Computed values

When θ-tantalum nitride (P-6m2, #187) is calculated with GGA-PBEsol, the unit-cell volume (Z = 1) is 21.23 Å³ and the volume per atom is 10.62 Å³. We ran TM on ZrPdCuSn (F-43m) and found that its unit-cell volume (16 atoms) is 271.4 Å³ and its volume per atom is 16.96 Å³. We ran GGA-PBEsol on B1 indium nitride and found that its unit-cell volume (8 atoms) is 100.5 Å³. When Mg3Al2Se6 (R3) is calculated with r2SCAN0, the unit-cell volume (hexagonal axes) is 861.3 Å³ and the number of formula units Z is 3. We ran PET-OMAD-S (machine-learned potential) on AgCu2 (P-3m1) and found that its unit-cell volume (Z = 1) is 39.92 Å³ and its volume per atom is 13.31 Å³. When InAg3Ca3 (C2/m, #12) is calculated with r²SCAN, the unit-cell volume (28 atoms) is 741.7 Å³. We ran r²SCAN on Sr2MgWO6 (strontium magnesium tungstate) (P4/mbm, #127) and found that its unit-cell volume (20 atoms) is 253.7 Å³. We ran SevenNet-0 (machine-learned potential) on PdRbCsSi2 (P3m1, #156) and found that its unit-cell volume is 213.9 Å³ and its number of formula units Z is 1. When Ag3Ca2BaO6 (C2/m, #12) is calculated with LDA, the unit-cell volume (24 atoms) is 333.8 Å³. We ran r²SCAN on Mg2In2Te5 (C2) and found that its unit-cell volume (Z = 2) is 645.5 Å³. When TaAu6Ni (P4/mmm) is calculated with r²SCAN, the unit-cell volume is 133.9 Å³ and the number of atoms in the cell is 8. We ran r²SCAN on Hf8Sc7SrN16 (R-3m, #166) and found that its unit-cell volume (hexagonal axes) is 1134 Å³ and its number of formula units Z is 3.